Simulation summary

compound; space group; system; functional; quadrupole splitting (Au) [mm/s]
Pd5AuSe8; F-43m; 197Au Mössbauer spectrum; DFT (r2SCAN); 0.00